Simulation summary

ZnPt$_{5}$P in P4/mmm | DFT-r2SCAN | relative change in cell parameter a (%) for a relative volume change of 1% 0.32 | percent change in lattice parameter c per 1% change in volume 0.37